First-principles data

PbTe (Pm-3m) | GFN1-xTB (tight binding) | volume of the unit cell: 50.94 Å³ | number of formula units Z: 1 | volume per atom: 25.47 Å³